Computed values

Formula & Space group & System & Theory & Remark & Result & observed \\
\hline
tetragonal BaSi (barium monosilicide) & I4$_{1}$/amd & - & GGA-PBE & - & mass density 4.28 g cm⁻³; decomposition energy ΔE$_{d}$ (compound minus competing phases) 78 meV atom⁻¹; E$_{coh}$ 3.59 eV per atom; DOS at E$_{F}$ 0.32 per eV per atom & BaSi (Cmcm): density 4.433 g/cm³ (X-ray) \\
D03 TaW$_{3}$ & - & - & EAM (force field) & without LO-TO splitting & maximum zone-center phonon frequency (no LO-TO splitting) 190 cm^-1 & - \\
tetragonal Li$_{2}$MgSiSe$_{4}$ & I-4 & - & DD-r2SCANH with spin-orbit coupling & - & calculated bandgap 4.62 eV & - \\
BiSbSe$_{3}$ & - & neutral Se monovacancy (V$_{Se}$) (next to 3 Bi and 3 Sb) in a sheet, 35-site supercell & r²SCAN & doubtful & valence band maximum below the vacuum level 5.56 eV & - \\